- perovskite RbMnF3 (space group No. 221): DFT-PBE (remark: not the ground state) cell volume 79.49 Å³, number of atoms in the cell 5
- Mn2FeAl (space group Imm2): DFT-r2SCAN unit cell volume 103.6 Å³, number of atoms in the cell 8
- Ti2ReNi2Ga (space group No. 164): DFT-r2SCAN unit-cell volume (12 atoms) 160.8 Å³
- Ir6Te3S (space group No. 146): DFT-PBEsol unit-cell volume (hexagonal axes) 560.9 Å³, number of formula units Z 3, volume per atom 18.70 Å³
- Sc7Hf16TiN16 (space group No. 69): DFT-r2SCAN unit-cell volume 2227 Å³, number of formula units Z 4
- α-FeB2O4: r²SCAN+U volume of the unit cell 453.6 Å³, number of formula units Z 8
- Pt4AgLiIn2 (space group No. 123): DFT (LDA) volume of the unit cell (Z = 1) 122.9 Å³
- CdZnTe2 (space group Pmn21): DFT-r2SCAN unit cell volume (8 atoms) 253.8 Å³
- YCu (space group No. 221): DFT-PBE conventional cell volume (2 atoms) 42.18 Å³
- Tm2PbTe (space group No. 166): r²SCAN+rVV10 unit cell volume (hexagonal axes, Z = 3) 347.4 Å³, volume per atom 28.95 Å³
- CuInS2 (space group No. 156): DFT-PBE conventional cell volume (Z = 1) 87.91 Å³
- TlCuFe2O4 (space group C2/m): DFT-r2SCAN cell volume V 516.8 Å³, number of atoms in the cell 32
- ordered Sr0.25Ca0.75Pd (space group No. 123): DFT-r2SCAN volume of the conventional unit cell 180.1 Å³, number of atoms in the cell 8, volume per atom 22.51 Å³
- Ca5PdAu4 (space group No. 123): DFT-PBEsol cell volume 223.8 Å³, number of atoms in the cell 10
- Rb2Ir3S6 (space group No. 12): DFT-r2SCAN unit-cell volume (22 atoms) 500.9 Å³, volume per atom 22.77 Å³
- InAl2BN4 (space group No. 8): PET-MAD-S 1.6+D3(BJ) (machine-learned potential) cell volume 161.9 Å³, number of formula units Z 2, volume per atom 10.12 Å³